Task: estimate the PET-OMat, by classical dynamics at 300 K result for trigonal manganese ferrocyanide (Mn2Fe(CN)6) (space group #162) (temperature: 1000).
Answer: linear expansion coefficient α at 300 K from uMLIP molecular dynamics 12.7 ppm/°C